Computed values

Q: What does spin-polarised G0W0@HSE06 give for CdNiO2 (R-3m) (start: HSE06)?
A: The energy of the lowest unoccupied d state relative to the CBM (G0W0 on HSE06) is 2.28 eV.